{"formula": "LiOsO₄ (lithium osmium oxide)", "sg": "Cmmm", "xc": "r2SCAN", "volume of the unit cell [Å³]": 129.2, "number of atoms in the cell": 12}
{"formula": "Cs2Cu2P6O18·8H2O", "sg": "P-1", "xc": "r2SCAN", "volume of the unit cell [Å³]": 596.4, "number of formula units Z": 1}
{"formula": "La-Zn compound La₇Zn", "sg": "Fm3̄m", "xc": "SevenNet-0 (machine-learned potential)", "volume of the unit cell [Å³]": 1092, "number of formula units Z": 4}
{"formula": "Na-Eu-Zn compound NaEuZn₂", "sg": "P4/mmm", "xc": "PBE", "volume of the unit cell (4 atoms) [Å³]": 99.87, "volume per atom [Å³]": 24.97}
{"formula": "Au₂SO₄ (aurous sulfate)", "sg": "C222", "xc": "r2SCAN", "volume of the unit cell [Å³]": 208.5, "number of formula units Z": 2}
{"formula": "Ca-Cu compound CaCu₅", "sg": "P6/mmm", "xc": "SevenNet-l3i5 (machine-learned potential)", "volume of the unit cell [Å³]": 90.83, "number of atoms in the cell": 6}
{"formula": "Cs₂KTlCl₆ (cesium potassium thallium chloride)", "sg": "Fm3̄m", "xc": "HSEsol", "volume of the unit cell (Z = 4) [Å³]": 1331, "volume per atom [Å³]": 33.27}
{"formula": "CdMnTe₂ (cadmium manganese telluride)", "sg": "Pm", "xc": "PBEsol", "volume of the unit cell (4 atoms) [Å³]": 127.3}
{"formula": "ZrS (zirconium monosulfide)", "sg": "P4/nmm", "xc": "r2SCAN", "volume of the unit cell (4 atoms) [Å³]": 72.04}
{"formula": "Mg₄VO₅ (magnesium vanadium oxide)", "sg": "I4/m", "xc": "r2SCAN", "volume of the unit cell (Z = 2) [Å³]": 189.2}
{"formula": "SSe₅Sn₃", "sg": "Cm", "xc": "r2SCAN+D3(BJ)", "volume of the unit cell [Å³]": 463.8, "number of atoms in the cell": 18, "volume per atom [Å³]": 25.77}
{"formula": "CdHg₂Te₃ (cadmium mercury telluride)", "sg": "P3m1", "xc": "r2SCAN", "volume of the unit cell [Å³]": 212.2, "number of formula units Z": 1}
{"formula": "Sr₂RhHfO₆ (strontium rhodium hafnium oxide)", "sg": "C2/m", "xc": "r2SCAN", "volume of the unit cell (Z = 2) [Å³]": 256.4}
{"formula": "La₃YTi₄O₁₄ (lanthanum yttrium titanium oxide)", "sg": "R3̄m", "xc": "HSE06", "volume of the unit cell (hexagonal axes) [Å³]": 822.4, "number of formula units Z": 3, "volume per atom [Å³]": 12.46}
{"formula": "GaZrN₂ (gallium zirconium nitride)", "sg": "C2/m", "xc": "r2SCAN", "volume of the unit cell [Å³]": 91.27, "number of atoms in the cell": 8}
{"formula": "Ca-Mg compound CaMg", "sg": "Pm3̄m", "xc": "r2SCAN+rVV10", "volume of the unit cell (2 atoms) [Å³]": 61.88}
{"formula": "Ir-Pd compound IrPd₅", "sg": "Amm2", "xc": "r2SCAN", "volume of the unit cell [Å³]": 178.4, "number of formula units Z": 2, "volume per atom [Å³]": 14.87}
{"formula": "C₃Si₂Ti", "sg": "P3m1", "xc": "PET-OMAD-S+D3(BJ) (machine-learned potential)", "volume of the unit cell [Å³]": 131.5, "number of formula units Z": 2}
{"formula": "Hg4PbSe2Te3", "sg": "R3m", "xc": "r2SCAN", "volume of the unit cell (hexagonal axes) [Å³]": 1059, "number of atoms in the cell": 30}
{"formula": "Cs₂CaCu₂S₄ (cesium calcium copper sulfide)", "sg": "C2/m", "xc": "r2SCAN", "volume of the unit cell [Å³]": 463.1, "number of formula units Z": 2, "volume per atom [Å³]": 25.73}
{"formula": "BaNi₁₂P₆ (barium nickel phosphide)", "sg": "R3̄m", "xc": "r2SCAN", "volume of the unit cell (hexagonal axes, Z = 3) [Å³]": 741.0}
{"formula": "Cs₂TeBr₆ (cesium hexabromotellurate(IV))", "sg": "I4/mmm", "xc": "r2SCAN", "volume of the unit cell [Å³]": 676.6, "number of formula units Z": 2}
{"formula": "EuNi₂Si₂ (europium nickel silicide)", "sg": "I4/mmm", "xc": "MACE-MPA-0 (machine-learned potential)", "volume of the unit cell (10 atoms) [Å³]": 159.9}
{"formula": "N₃PW", "sg": "P6̄2m", "xc": "r2SCAN", "volume of the unit cell [Å³]": 203.2, "number of formula units Z": 4, "volume per atom [Å³]": 10.16}